Simulation summary

[r²SCAN] EuHAsO4 (P2/c): intraband plasma frequency = 0.67 eV, Fermi-surface rms average of vF = 1.41 ×10⁵ m/s, electrical resistivity times electron MFP = 359 ×10⁻¹⁶ Ω m², minimum plasma frequency = 0.63 eV, plasma frequency along the direction where it is highest = 0.70 eV, ρλ along the most favorable axis = 330 ×10⁻¹⁶ Ω m²